crystal  symmetry  method  total magnetic moment [μB per formula unit]
CaCuVTe3  P21/m, no. 11  r²SCAN+rVV10  2.0